With DFT (r2SCAN), we obtain for Pt4Sr2SbAs3 (space group No. 115) a Re(ε) at 633 nm of -3.0 and an imaginary part of the dielectric constant at a wavelength of 633 nm of 11.
With PET-OMat-S (machine-learned potential), we obtain for Sn2Cd3Se2Te3 (space group No. 12) (remark: without LO-TO splitting) a top zone-centre optical mode of 157 cm^-1.